1. As1 Pt1 Sr1 (P2₁3, cubic): r2SCAN+rVV10, harmonic softest cell-doubling zone-boundary phonon in r2SCAN (imaginary frequencies given as negative) 38 cm⁻¹, highest zone-centre mode frequency from r²SCAN, neglecting LO–TO splitting 253 cm⁻¹, lowest Γ-point optical phonon frequency (r2SCAN, negative if imaginary) 51 cm⁻¹, r2SCAN phonon frequency averaged over all modes 130 cm⁻¹, r2SCAN zero-point vibrational energy 24.1 meV per atom, ratio of the upper to the lower edge of the first phononic band gap (r2SCAN with van der Waals correction, 1 if gapless) 1.08